First-principles data

Task: estimate the r²SCAN result for Ba dissolved in Ag at 900 K.
Answer: Gibbs free energy of grain boundary segregation -1.27 eV, segregation energy at the most favorable site -1.60 eV and solute relaxation volume 26.1 Å^3

Task: estimate the r²SCAN result for Tl solute in hcp Co at 400 K.
Answer: Gibbs free energy of grain boundary segregation -0.598 eV, segregation energy at the most favorable site -0.724 eV and solute relaxation volume 11.521 Å^3

Task: estimate the r²SCAN result for Bi dissolved in Cu at 600 K.
Answer: Gibbs free energy of grain boundary segregation -1.04 eV, segregation energy at the most favorable site -1.52 eV and solute relaxation volume 16.3 Å^3

Q: What does r²SCAN give for P in Cu at 550 K?
A: The Gibbs free energy of grain boundary segregation is -0.878 eV, the segregation energy at the most favorable site is -1.05 eV and the solute relaxation volume is 1.30 Å^3.